First-principles data

Formula  Symmetry  System  Theory  Remark  Net magnetic moment [μB/atom]
CoHf₂Se₆  P3̄m1  -  r2SCAN+rVV10  the magnetic order is undecided  0.06
half-Heusler TiCoSb  F4̄3m  -  OFR2  -  0.00
Cr₃CP  Cmcm  -  r²SCAN  -  0.70
Ca₂Mo₃O₈  P1̄  -  r2SCAN+U  -  0.15
TiTaFe₂  Fm3̄m  -  r²SCAN  -  0.26
Er₂CTe  R3̄m  -  r2SCAN+rVV10  4f moments left out  0.00
HfO₂  P4₂/nmc  -  r²SCAN  -  0.00
Fe₂Co₄CGe₂  I4/mmm  (101) face, 12.4-Å-thick slab  r²SCAN  -  0.94
Sc₂HfO₅  C2/m  -  r²SCAN  -  0.00
Y₆Sb₅Te  C2/m  -  r2SCAN+rVV10  -  0.00
TaTe2  R3m  -  r2SCAN+rVV10  -  0.00
Cu₂PuI₈  C2/m  -  r2SCAN+U+rVV10  -  0.00
MgMnAu4  P4/mmm  -  r²SCAN  -  0.00
MgInZrN₃  P2/c  -  r²SCAN  -  0.00
MoCoNi14  Amm2  -  r²SCAN  -  0.60
Tl₅Ce₂F₁₂  C2/m  -  r2SCAN+U  -  0.05